Simulation summary

We ran r²SCAN+SOC on trigonal ScY$_2$N$_3$ in P-3m1, trigonal (remark: The undoped crystal's own electrons and holes change the coefficient by 10 μV/K or more up to 10¹⁹ per cm³ at 600 K and up to 10¹⁹ at 900 K, and the second set's often at heavier doping and lower temperature too. Those values, of which some even have their sign reversed, hang on the gap, and on giving electrons and holes the same relaxation time. r2SCAN usually makes a gap too narrow. HSE06 gives these bands a gap of 0.98 eV) and found that its undoped Seebeck coefficient (a, 300 K) is -372 μV/K, its undoped Seebeck coefficient (a, 600 K) is -192 μV/K, its undoped Seebeck coefficient (a, 900 K) is -132 μV/K, its undoped Seebeck coefficient (c, 300 K) is -360 μV/K, its undoped Seebeck coefficient (c, 600 K) is -208 μV/K and its undoped Seebeck coefficient (c, 900 K) is -149 μV/K.
When Zr2Pt2AlSb in I-42d is calculated with HSE06+SOC, the undoped Seebeck coefficient (900 K) is -349 μV/K.
When orthorhombic SnGa$_2$Se$_4$ in Cccm, orthorhombic is calculated with r²SCAN+SOC, the undoped Seebeck coefficient (a, 900 K) is -612 μV/K, the undoped Seebeck coefficient (b, 900 K) is 235 μV/K and the undoped Seebeck coefficient (c, 900 K) is 109 μV/K.
We ran HSE06+SOC on WMo2Te6 in P3m1 and found that its undoped Seebeck coefficient (600 K) is 65 μV/K.
We ran r²SCAN+SOC on tetragonal Ba$_4$RbSb$_3$O in I4/mcm, tetragonal (remark: The undoped crystal's own electrons and holes change the coefficient by 10 μV/K or more up to 10¹⁸ per cm³ at 900 K, and the second set's often at heavier doping and lower temperature too. Those values hang on the gap, and on giving electrons and holes the same relaxation time. r2SCAN usually makes a gap too narrow. HSE06 gives these bands a gap of 1.51 eV) and found that its undoped Seebeck coefficient (a, 600 K) is -310 μV/K, its undoped Seebeck coefficient (a, 900 K) is -299 μV/K, its undoped Seebeck coefficient (c, 600 K) is -95 μV/K and its undoped Seebeck coefficient (c, 900 K) is -210 μV/K.
We ran r²SCAN+SOC on tetragonal InMg$_2$CuS$_4$ in I-42m, tetragonal and found that its undoped Seebeck coefficient (900 K) is -726 μV/K.
When trigonal Ca$_2$BaSb$_2$ in P-3m1, trigonal is calculated with HSE06+SOC, the undoped Seebeck coefficient (900 K) is -555 μV/K.
We ran r²SCAN+SOC on orthorhombic VCuRb$_2$S$_4$ in Fddd, orthorhombic (remark: The undoped crystal's own electrons and holes change the coefficient by 10 μV/K or more up to 10¹⁸ per cm³ at 900 K, and the second set's often at heavier doping and lower temperature too. Those values hang on the gap, and on giving electrons and holes the same relaxation time. r2SCAN usually makes a gap too narrow) and found that its undoped Seebeck coefficient (900 K) is 319 μV/K.
We ran HSE06+SOC on stannite SnCdAg$_2$Se$_4$ and found that its undoped Seebeck coefficient (600 K) is -413 μV/K and its undoped Seebeck coefficient (900 K) is -269 μV/K.
We ran r²SCAN+SOC on monoclinic SnCdAg$_2$S$_4$ in Pm, monoclinic (remark: The undoped crystal's own electrons and holes change the coefficient by 10 μV/K or more up to 10²⁰ per cm³ at 300 K, up to 10²⁰ at 600 K and up to 10²⁰ at 900 K, and the second set's often at heavier doping and lower temperature too. Those values, of which some even have their sign reversed, hang on the gap, and on giving electrons and holes the same relaxation time. r2SCAN can close a real gap. HSE06 gives these bands a gap of 0.41 eV) and found that its undoped Seebeck coefficient (third, 300 K) is -68 μV/K, its undoped Seebeck coefficient (third, 600 K) is -70 μV/K and its undoped Seebeck coefficient (third, 900 K) is -55 μV/K.
We ran HSE06+SOC on tetragonal Pt$_4$SeS$_3$ in P-4m2, tetragonal and found that its undoped Seebeck coefficient (a, 900 K) is -45 μV/K and its undoped Seebeck coefficient (c, 900 K) is -555 μV/K.
We ran HSE06+SOC on tetragonal Cd$_3$HgTe$_4$ in I-42m, tetragonal and found that its undoped Seebeck coefficient (600 K) is -510 μV/K and its undoped Seebeck coefficient (900 K) is -332 μV/K.
When monoclinic holmium pentaphosphide in P2$_1$/m, monoclinic is calculated with r²SCAN+SOC (remark: The undoped crystal's own electrons and holes change the coefficient by 10 μV/K or more up to 10¹⁹ per cm³ at 600 K and up to 10²⁰ at 900 K, and the second set's often at heavier doping and lower temperature too. Those values, of which some even have their sign reversed, hang on the gap, and on giving electrons and holes the same relaxation time. r2SCAN usually makes a gap too narrow. In the DFT code and without spin-orbit coupling, HSE06 gives these bands a gap of 0.67 eV), the undoped Seebeck coefficient (best conducting, 300 K) is -133 μV/K, the undoped Seebeck coefficient (best conducting, 600 K) is -109 μV/K, the undoped Seebeck coefficient (best conducting, 900 K) is -109 μV/K, the undoped Seebeck coefficient (second, 300 K) is -361 μV/K, the undoped Seebeck coefficient (second, 600 K) is -254 μV/K and the undoped Seebeck coefficient (second, 900 K) is -215 μV/K.